Ba2SrAu6 in #191 | DFT (r2SCAN) (remark: metallic, and in good metals electrons carry most of the heat) | bulk over shear modulus: 2.98 | longitudinal sound speed: 2.71 km/s | transverse sound speed: 1.31 km/s | mean sound speed: 1.47 km/s | Debye temperature: 145 K | minimum lattice thermal conductivity: 0.33 W/(m K)
Mn3Sn2Se2 in #166 | DFT (r2SCAN) (remark: metallic, and in good metals electrons carry most of the heat) | bulk over shear modulus: 1.60 | longitudinal sound speed: 3.62 km/s | transverse sound speed: 2.11 km/s | mean sound speed: 2.35 km/s | Debye temperature: 255 K | minimum lattice thermal conductivity: 0.58 W/(m K)
rutile MoO2 in #136 | r2SCAN+U | bulk over shear modulus: 2.46 | longitudinal sound speed: 7.85 km/s | transverse sound speed: 4.03 km/s | mean sound speed: 4.51 km/s | Debye temperature: 594 K | minimum lattice thermal conductivity: 1.7 W/(m K)
ThCu4Al8 in #139 | DFT (r2SCAN) (remark: metallic, and in good metals electrons carry most of the heat) | bulk over shear modulus: 1.86 | longitudinal sound speed: 5.82 km/s | transverse sound speed: 3.26 km/s | mean sound speed: 3.63 km/s | Debye temperature: 434 K | minimum lattice thermal conductivity: 1.1 W/(m K)
TaRuAs in Pnma | DFT (r2SCAN) (remark: metallic, and in good metals electrons carry most of the heat) | bulk over shear modulus: 2.77 | longitudinal sound speed: 5.35 km/s | transverse sound speed: 2.64 km/s | mean sound speed: 2.97 km/s | Debye temperature: 357 K | minimum lattice thermal conductivity: 0.97 W/(m K)
Hf3TaZn2 in #123 | DFT (r2SCAN) (remark: metallic, and in good metals electrons carry most of the heat) | bulk over shear modulus: 2.94 | longitudinal sound speed: 3.88 km/s | transverse sound speed: 1.88 km/s | mean sound speed: 2.11 km/s | Debye temperature: 237 K | minimum lattice thermal conductivity: 0.60 W/(m K)
EuCuBi in #194 | r2SCAN+rVV10 (remark: metallic, and in good metals electrons carry most of the heat) | bulk over shear modulus: 1.54 | longitudinal sound speed: 3.22 km/s | transverse sound speed: 1.90 km/s | mean sound speed: 2.11 km/s | Debye temperature: 213 K | minimum lattice thermal conductivity: 0.45 W/(m K)
α-ThNi2P2 | DFT (r2SCAN) (remark: metallic, and in good metals electrons carry most of the heat) | bulk over shear modulus: 2.55 | longitudinal sound speed: 5.18 km/s | transverse sound speed: 2.63 km/s | mean sound speed: 2.94 km/s | Debye temperature: 349 K | minimum lattice thermal conductivity: 0.92 W/(m K)
In4SnTe7 in #31 | r2SCAN+rVV10 | bulk over shear modulus: 1.99 | longitudinal sound speed: 2.36 km/s | transverse sound speed: 1.29 km/s | mean sound speed: 1.44 km/s | Debye temperature: 128 K | minimum lattice thermal conductivity: 0.24 W/(m K)
rock-salt CeAs | r2SCAN+rVV10 (remark: metallic, and in good metals electrons carry most of the heat) | bulk over shear modulus: 1.34 | longitudinal sound speed: 4.44 km/s | transverse sound speed: 2.71 km/s | mean sound speed: 3.00 km/s | Debye temperature: 295 K | minimum lattice thermal conductivity: 0.60 W/(m K)
Ca2Pd4SnGe3 in #115 | DFT (r2SCAN) (remark: metallic, and in good metals electrons carry most of the heat) | bulk over shear modulus: 3.43 | longitudinal sound speed: 4.33 km/s | transverse sound speed: 1.99 km/s | mean sound speed: 2.24 km/s | Debye temperature: 247 K | minimum lattice thermal conductivity: 0.64 W/(m K)
La4MgMo2O12 in #2 | r2SCAN+U | bulk over shear modulus: 2.01 | longitudinal sound speed: 5.37 km/s | transverse sound speed: 2.94 km/s | mean sound speed: 3.27 km/s | Debye temperature: 408 K | minimum lattice thermal conductivity: 1.1 W/(m K)